KNaNb₂S₆ in Pmm2 | SCAN (remark: doubtful: it relaxed to a cell whose proportions differ from the given one's by over 8%) | conventional cell volume (10 atoms) 245.2 Å³
hexagonal close-packed Pd | revPBE | conventional cell volume 31.43 Å³ | number of atoms in the cell 2
Co2NiGa3 in R3m | r²SCAN | conventional cell volume (hexagonal axes, 36 atoms) 469.4 Å³
MgPt₄PdSb in P4/mmm | r²SCAN | conventional cell volume 118.4 Å³ | number of formula units Z 1 | volume per atom 16.91 Å³
Cs₂MgGe₄ in Fddd | r²SCAN | conventional cell volume (56 atoms) 2182 Å³ | volume per atom 38.96 Å³
Pd7SnSb2 in I4/mmm | r²SCAN | conventional cell volume (20 atoms) 358.6 Å³
CaGe4O4 in I41/amd | r²SCAN | conventional cell volume 820.6 Å³ | number of formula units Z 4
Cs₄ClBr₃ in Pm-3m | HSE | conventional cell volume 386.3 Å³ | number of formula units Z 1 | volume per atom 48.28 Å³